Simulation summary

Crystal; Space group; Functional; Result
KCuUSe3; Cmcm; HSE06; "optical permittivity ε_opt 6.13; n 2.48; linear birefringence 0.557; below-bandgap Fresnel reflectance 0.180; electronic polarizability αe 23.5 Å³ per formula unit"
Na2Pt(OH)6; R-3; r2SCAN; optical permittivity ε_opt 3.11
Mg4ZnSe5; R3m; HSE06; "optical permittivity ε_opt 4.57; n 2.14; linear birefringence 0.024; below-bandgap Fresnel reflectance 0.132; electronic polarizability αe 32.8 Å³ per formula unit"
Ca3NbN3; Cmcm; r2SCAN; "optical permittivity ε_opt 9.34; lattice contribution to the permittivity ε_latt 9.76; n 3.06; linear birefringence 1.606; below-bandgap Fresnel reflectance 0.257; electronic polarizability αe 21.0 Å³ per formula unit"
K2MoO4; C2/m; HSE06; "optical permittivity ε_opt 2.54; n 1.59; linear birefringence 0.010; below-bandgap Fresnel reflectance 0.052; electronic polarizability αe 10.3 Å³ per formula unit"
SrLa3Ni2O8; Amm2; HSE06; "optical permittivity ε_opt 5.97; n 2.44; linear birefringence 0.385; below-bandgap Fresnel reflectance 0.176; electronic polarizability αe 27.6 Å³ per formula unit"
CaSn3S4; Pm; r2SCAN and r2SCAN+rVV10; "optical permittivity ε_opt 13.4; lattice contribution to the permittivity ε_latt 29.2; n 3.67; linear birefringence 0.376; below-bandgap Fresnel reflectance 0.326; electronic polarizability αe 37.0 Å³ per formula unit"
NiMoO4; Cmcm; HSE06; "optical permittivity ε_opt 3.88; n 1.97; linear birefringence 0.099; below-bandgap Fresnel reflectance 0.107; electronic polarizability αe 8.89 Å³ per formula unit"